When GaLaSr2O (P4/mmm, tetragonal) is calculated with r²SCAN+rVV10, the plasmonic quality −ε1/ε2 at 633 nm is 0.01, the sunlight absorbed by an opaque piece is 53 %, the daylight through a 10 nm film is 34 %, the width of hyperbolic range is 0.00 eV and the mean interband ε2 from 800 to 2500 nm is 20.
When PdSr (Pnma, orthorhombic) is calculated with r2SCAN, the plasmonic quality −ε1/ε2 at 633 nm is 0.12, the sunlight absorbed by an opaque piece is 48 %, the daylight through a 10 nm film is 41 %, the width of hyperbolic range is 0.00 eV and the mean interband ε2 from 800 to 2500 nm is 32.